DFT results

Crystal; Symmetry; Method; Result
chalcopyrite copper indium sulfide; -; r2SCAN; "main component Vzz of the EFG tensor at Cu 0.114 ×10²¹ V/m²; EFG asymmetry parameter η at the Cu site 0.00; magnitude of e²qQ/h at the Cu site 0.606 MHz; Cu NQR frequency ν_NQR (highest line) 0.303 MHz; main component Vzz of the EFG tensor at In 0.168 ×10²¹ V/m²; EFG asymmetry parameter η at the In site 0.00"
BaY2PtO5 (barium yttrium platinum oxide); P4/mbm; r2SCAN; "main component Vzz of the EFG tensor at Ba -6.53 ×10²¹ V/m²; EFG asymmetry parameter η at the Ba site 0.00; magnitude of e²qQ/h at the Ba site 37.2 MHz; Ba NQR frequency ν_NQR (highest line) 18.6 MHz; main component Vzz of the EFG tensor at Y 5.44 ×10²¹ V/m²; EFG asymmetry parameter η at the Y site 0.11"